- Ba6N3HCl2 (P-3m1): r²SCAN+rVV10 one-dimensional rms displacement of Ba atoms at 298 K 0.109 Å, one-dimensional rms displacement of N atoms at 298 K 0.140 Å, one-dimensional rms displacement of H atoms at 298 K 0.192 Å, one-dimensional rms displacement of Cl atoms at 298 K 0.128 Å
- ZnAl2S4 (Fd-3m, cubic), holes: r²SCAN + SOC Seebeck coefficient at 900 K and a carrier concentration of 1e+18 cm⁻³ 788 uV/K, Seebeck coefficient at 900 K and a carrier concentration of 1e+19 cm⁻³ 590 uV/K, Seebeck coefficient at 900 K and a carrier concentration of 1e+20 cm⁻³ 391 uV/K, Seebeck coefficient at 900 K and a carrier concentration of 1e+21 cm⁻³ 194 uV/K